LAK predicts that B2 YCu has a conventional cell volume of 43.94 Å³ and a number of formula units Z of 1. DFT-PBE predicts that HfTiO4 in I-4m2, tetragonal has a conventional cell volume (12 atoms) of 156.2 Å³. DFT-PBEsol predicts that ScGaN2 in P4/mmm, tetragonal has a conventional cell volume of 41.89 Å³ and a number of formula units Z of 1. DFT-r2SCAN predicts that Ca3N2 in R-3c has a conventional cell volume (hexagonal axes) of 541.5 Å³ and a number of formula units Z of 6. DFT-r2SCAN predicts that Ti5Rh4Ga in P4/mmm, tetragonal has a conventional cell volume of 149.2 Å³, a number of formula units Z of 1 and a volume per atom of 14.92 Å³. DFT-r2SCAN gives SrMoSiO6 in P1, triclinic a conventional cell volume (Z = 8) of 1008 Å³ and a volume per atom of 14.00 Å³. DFT-PBEsol predicts that Cu7Ge in Immm, orthorhombic has a conventional cell volume (16 atoms) of 187.7 Å³ and a volume per atom of 11.73 Å³. DFT-r2SCAN gives K2Cd2OSe2 in C2/m a conventional cell volume (Z = 2) of 355.5 Å³. PET-MAD-S 1.6 (machine-learned potential) predicts that Rh5Al3 in Cmmm, orthorhombic has a conventional cell volume (Z = 2) of 216.7 Å³ and a volume per atom of 13.54 Å³. DFT-PBEsol gives TaFeB in P-62m, hexagonal a conventional cell volume (9 atoms) of 95.91 Å³. PET-MAD-S 1.6 (machine-learned potential) gives Li7Cu in Cmmm a conventional cell volume (16 atoms) of 290.3 Å³. DFT-r2SCAN gives GaP2O2N3 in Pbam, orthorhombic a conventional cell volume of 161.4 Å³ and a number of formula units Z of 2. r²SCAN+rVV10 gives TlScZrS6 in C2/m, monoclinic a conventional cell volume (Z = 4) of 790.6 Å³ and a volume per atom of 21.96 Å³. rVV10 gives SiCl2F3I in Cmce, orthorhombic a conventional cell volume of 1258 Å³ and a number of atoms in the cell of 56. DFT-r2SCAN predicts that Ru2PdAl2 in Fmm2, orthorhombic has a conventional cell volume (Z = 4) of 273.6 Å³. DFT-PBEsol predicts that SmCsSe2 in R-3m, rhombohedral has a conventional cell volume (hexagonal axes, 12 atoms) of 395.9 Å³.